First-principles data

Cu2Ni2Mo3O12 (space group Pnma) | DFT (r2SCAN) | unit cell volume (76 atoms): 934.8 Å³
GeSnO3 (space group Amm2) | DFT-PBE | volume of the unit cell (Z = 2): 139.0 Å³ | volume per atom: 13.90 Å³
FeNi2Te4 (space group Fd-3m) | DFT-PBEsol | unit cell volume: 1155 Å³ | number of atoms in the cell: 56
AlGa3O6 (space group Cm) | PET-OMAD-S (machine-learned potential) | unit cell volume: 204.7 Å³ | number of atoms in the cell: 20
YCuSe2 (space group Pnma) | PET-OMat-S (machine-learned potential) | unit-cell volume: 377.8 Å³ | number of formula units Z: 4 | volume per atom: 23.61 Å³
CsZnH3 (space group Pm-3m) | DFT-PBEsol | volume of the conventional unit cell (5 atoms): 65.14 Å³
Li5Ni3N3 (space group P-62m) | DFT (r2SCAN) | volume of the conventional unit cell (11 atoms): 125.1 Å³
Ir2Co8Ni (space group C2/m) | DFT (r2SCAN) | unit cell volume (22 atoms): 254.7 Å³ | volume per atom: 11.58 Å³
Hf3P4 (space group P4/nmm) | r2SCAN+rVV10 | unit cell volume (Z = 10): 1210 Å³
Sr2CoReO6 (space group I4/m) | DFT-PBE (remark: not the ground state) | cell volume: 249.9 Å³ | number of atoms in the cell: 20 | volume per atom: 12.49 Å³
TlLuBi2O4I2 (space group P4/mmm) | r2SCAN+rVV10 | cell volume V (10 atoms): 211.4 Å³
LuAlF6 (space group I4/m) | DFT (r2SCAN) | volume of the conventional unit cell: 238.6 Å³ | number of atoms in the cell: 16
NiPd3Pt2Si3 (space group Amm2) | DFT-PBE | unit cell volume (18 atoms): 254.2 Å³
LaO2 (space group Fm-3m) | DFT-PBEsol | conventional cell volume (Z = 4): 183.1 Å³
Sr2SbAs3O12 (space group C2/m) | hybrid DFT (HSE06) | conventional cell volume: 930.2 Å³ | number of atoms in the cell: 72 | volume per atom: 12.92 Å³
TaTiGe (space group I4/mmm) | SevenNet-l3i5 (machine-learned potential) | volume of the unit cell (12 atoms): 194.3 Å³
Ba3PdN (space group Cmcm) | DFT-PBEsol | unit-cell volume (Z = 4): 577.0 Å³ | volume per atom: 28.85 Å³
Pd2PtCu (space group Cmmm) | DFT-PBEsol | unit cell volume (8 atoms): 111.7 Å³ | volume per atom: 13.96 Å³
Y2CoNi3Si4 (space group P-4m2) | DFT-PBEsol | conventional cell volume: 143.4 Å³ | number of atoms in the cell: 10
YSc5WO12 (space group P1) | r2SCAN+rVV10 | unit cell volume (Z = 1): 220.7 Å³
Be15VS16 (space group R3m) | DFT (r2SCAN) | volume of the unit cell (hexagonal axes, 96 atoms): 1431 Å³
Cs2MgMnAg2S4 (space group C222) | SevenNet-0+D3(BJ) (machine-learned potential) | conventional cell volume (20 atoms): 518.2 Å³
TiNbNi2Zn2 (space group P-3m1) | SevenNet-0 (machine-learned potential) | unit cell volume (Z = 1): 83.47 Å³
Sr2MnS3 (space group Pnma) | DFT (r2SCAN) | volume of the unit cell: 578.6 Å³ | number of formula units Z: 4